Simulation summary

Task: estimate the r²SCAN+U result for rhombohedral MnCrTiP$_3$O$_{12}$ (R3c).
Answer: field gradient Vzz (Mn) -3.85 ×10²¹ V/m², field gradient's asymmetry (Mn) 0.00, quadrupole coupling size (Mn) 30.7 MHz, highest NQR line (Mn) 9.22 MHz, field gradient Vzz (Cr) 0.66 ×10²¹ V/m² and field gradient's asymmetry (Cr) 0.00

Q: What does r2SCAN give for monoclinic Au$_2$Pt$_5$La$_4$ (P2/m)?
A: The mean Bader charge (La) is 1.65 e, the mean Bader charge (Pt) is -0.98 e and the mean Bader charge (Au) is -0.85 e.

Q: What does r2SCAN give for cubic PtMoVTi (F$\bar{4}$3m)?
A: The mean spins with what they induce (V) is 1 μB.

Q: What does r²SCAN with spin–orbit coupling give for rhombohedral Mn$_3$NiO$_8$ (R$\bar{3}$m)?
A: The orbital moments (spins along c, Ni) is 0.008 μB, the orbital moments (spins along c, Mn) is -0.015 μB and the orbital moments (spins along a, Ni) is 0.006 μB.

Q: What does r2SCAN give for cubic PuNH (F$\bar{4}$3m)?
A: The nearest neighbours (Pu–H) is 2.31 Å and the nearest neighbours (Pu–N) is 2.31 Å.

Q: What does r²SCAN+rVV10 with HSE06 band edges give for vanadium substituting for Hf in monoclinic TiHf$_2$S$_6$ (C2/m) (in the growth regime where the defect forms most readily)?
A: The formation energy with Fermi level in mid gap is 0.57 eV.

Q: What does full matrix elements in PBEsol, on HSE06's bands give for uzonite (As$_4$S$_5$)?
A: The hole mobility from full matrix elements is 6 cm²/(V s).

Q: What does r²SCAN0 give for monoclinic ordered PbS$_{0.25}$Te$_{0.75}$ (C2/m) (ε_[010] = -1.5%, uniaxial)?
A: The theoretical smallest direct gap is 1.899 eV.